{"formula": "Ba2Mn2S5", "sg": "P4/mmm, No. 123", "xc": "r2SCAN", "ω_p [eV]": 2.73, "rms band velocity at the Fermi level [×10⁵ m/s]": 4.56, "λ × ρ_0 [×10⁻¹⁶ Ω m²]": 34.0, "ħω_p,min [eV]": 0.03, "maximum plasma frequency [eV]": 3.34, "best-axis ρλ [×10⁻¹⁶ Ω m²]": 22.7}